DFT results

Calculations on Cs3Ba2PaS6 in C2/m with HSE06 yield a calculated band gap E$_g$ of 3.37 eV.
With r²SCAN, we obtain for Zr3Pd4 in R-3 a cell volume per atom of 18.1 Å³/atom.
With strained cells' stresses (r²SCAN), we obtain for 2H-carborundum (temperature: 300, bands: hse06, carriers: holes, doping: 19) a longitudinal elastic modulus (AMSET input) of 496 GPa.
Calculations on FeSn2 in I4/mcm with r²SCAN yield an E$_{form}$ of 0.12 eV per atom.
With r²SCAN+U, we obtain for Ni$_2$V$_4$O$_9$ in Cc an energy separation between the spin-up and spin-down valence band maxima of 1.41 eV and an opposite-spin CBM relative to the overall CBM of 0.96 eV.
With HSE06, we obtain for spinel Y$_2$CdS$_4$ in Fd$\bar{3}$m a calculated minimum direct band gap of 2.10 eV and a calculated band-gap energy (incl. SOC) of 2.08 eV.
With r²SCAN, we obtain for Ag$_3$In$_2$(AsO$_4$)$_3$ in C2/c a ⟨q$_{Bader}$⟩(Ag) of 0.73 e, a ⟨q$_{Bader}$⟩(In) of 2.06 e, a ⟨q$_{Bader}$⟩(As) of 2.81 e and a ⟨q$_{Bader}$⟩(O) of -1.23 e.
With r²SCAN+rVV10 with HSE06 band edges, we obtain for Imm2 SrSi6N8(100) on Cmcm SnSe(010), fit 2 a valence band offset ΔE$_v$ (positive if lower in SnSe) of -2.87 eV and a conduction band offset ΔE$_c$ (positive if lower in SnSe) of 1.08 eV.